Q: What does r2SCAN+D3(BJ) give for orthorhombic Ca3 Mg1 O4 in Cmmm?
A: The conventional cell volume (Z = 2) is 200.6 Å³.

Task: estimate the r²SCAN result for trigonal La1 O6 Sb1 Sn1 in P312.
Answer: cell volume (Z = 1) 128.8 Å³ and volume per atom 14.31 Å³

Q: What does r2SCAN+rVV10 give for orthorhombic Ba7 Cl16 Pb1 in Pmmm?
A: The unit-cell volume is 761.5 Å³, the number of formula units Z is 1 and the volume per atom is 31.73 Å³.

Q: What does PBEsol give for WC-type NbN in P-6m2?
A: The unit-cell volume is 21.29 Å³ and the number of formula units Z is 1.

Q: What does PET-OMat-S (machine-learned potential) give for La4SiGeS2 in I-4m2?
A: The unit cell volume is 445.8 Å³ and the number of formula units Z is 2.

Task: estimate the GFN1-xTB (tight binding) result for rhombohedral As1 Ga5 P4 in R3m.
Answer: unit cell volume (hexagonal axes) 683.1 Å³, number of formula units Z 3 and volume per atom 22.77 Å³

Task: estimate the r2SCAN+rVV10 result for rhombohedral As1 Ca2 Cl1 in R-3m.
Answer: conventional cell volume (hexagonal axes, Z = 3) 313.4 Å³

Q: What does r²SCAN give for YbNiGe in Pnma?
A: The unit cell volume is 206.0 Å³ and the number of atoms in the cell is 12.

Task: estimate the r²SCAN result for Rh3Pt2Ni in P3m1 (remark: not the ground state).
Answer: cell volume V 84.36 Å³ and number of atoms in the cell 6

Task: estimate the r²SCAN result for Hf4ZnCu in P4/mmm.
Answer: unit cell volume 114.2 Å³ and number of formula units Z 1

Task: estimate the PBEsol result for tetragonal Fe2 Mn1 Ni1 in I4/mmm (remark: doubtful).
Answer: volume of the conventional unit cell (8 atoms) 85.33 Å³ and volume per atom 10.67 Å³

Task: estimate the MACE-MPA-0 (machine-learned potential) result for Al5P3Sb2 in R3m.
Answer: unit cell volume (hexagonal axes) 717.1 Å³ and number of formula units Z 3

Q: What does HISS give for cubic Pt1 Zn1 Zr6 in Pm-3?
A: The cell volume V is 163.9 Å³ and the number of formula units Z is 1.

Task: estimate the GFN1-xTB (tight binding) result for monoclinic S3 Se1 W1 Zr1 in Pm (remark: doubtful: it relaxed to a cell whose proportions differ from the given one's by over 8%).
Answer: unit cell volume 118.6 Å³ and number of formula units Z 1

Task: estimate the PBEsol result for tetragonal Cu1 O1 in P42/mmc.
Answer: unit cell volume (Z = 2) 42.66 Å³

Q: What does HSE06 give for orthorhombic Ag2 Hg1 S4 Si1 in Pmn21?
A: The unit cell volume is 360.9 Å³ and the number of atoms in the cell is 16.

Q: What does LDA give for orthorhombic Br1 F1 N2 Ti2 in Pmm2?
A: The volume of the conventional unit cell is 82.71 Å³ and the number of atoms in the cell is 6.

Q: What does r²SCAN give for Ni21In14Sn5Sb2 in P6/mmm?
A: The unit cell volume is 713.6 Å³, the number of atoms in the cell is 42 and the volume per atom is 16.99 Å³.

Task: estimate the SevenNet-l3i5+D3(BJ) (machine-learned potential) result for wurtzite-stannite Cu2CdSiS4.
Answer: cell volume (Z = 2) 299.7 Å³

Q: What does r²SCAN give for tetragonal B2 N2 Ni1 Np2 in P-4m2?
A: The volume of the conventional unit cell is 91.49 Å³ and the number of atoms in the cell is 7.

Q: What does r²SCAN give for trigonal Be5 Ca1 P4 in P-3m1?
A: The unit cell volume is 141.0 Å³, the number of atoms in the cell is 10 and the volume per atom is 14.10 Å³.

Q: What does CHGNet 0.3.0 (machine-learned potential) give for cubic Au5 Ca1 in F-43m?
A: The unit cell volume (Z = 4) is 489.4 Å³.

Q: What does optB88-vdW give for hexagonal In2 Ir1 Mg4 Pd1 in P-6m2?
A: The conventional cell volume (Z = 1) is 160.5 Å³ and the volume per atom is 20.06 Å³.

Task: estimate the r²SCAN result for monoclinic Br2 H2 O2 Pb1 Sr1 in Cm.
Answer: unit cell volume 312.8 Å³ and number of formula units Z 2

Q: What does r2SCAN+rVV10 give for cubic spinel ZnIn2O4?
A: The unit cell volume (Z = 8) is 704.5 Å³.

Task: estimate the PBE result for beta-MoB2 in R-3m.
Answer: unit cell volume (hexagonal axes, Z = 6) 165.2 Å³ and volume per atom 9.180 Å³

Q: What does r²SCAN give for monoclinic Al10 As2 Ga2 In1 Sb11 in C2?
A: The unit cell volume (52 atoms) is 1489 Å³.

Task: estimate the r²SCAN result for Ti6PdSn2 in P-62m.
Answer: unit cell volume (9 atoms) 164.1 Å³

Task: estimate the PBE result for hexagonal Mn2 Mo3 O8 in P63mc.
Answer: unit cell volume 301.3 Å³ and number of atoms in the cell 26

Task: estimate the PBEsol result for KInO2 in R3m.
Answer: cell volume V (hexagonal axes, 12 atoms) 174.5 Å³ and volume per atom 14.54 Å³

Task: estimate the LDA result for tetragonal Ni1 Pt2 Zr1 in I4/mmm.
Answer: unit cell volume 117.8 Å³, number of atoms in the cell 8 and volume per atom 14.73 Å³

Q: What does PBEsol give for tetragonal Au1 Rh2 Zr2 in P4/mbm?
A: The volume of the unit cell (10 atoms) is 175.0 Å³ and the volume per atom is 17.50 Å³.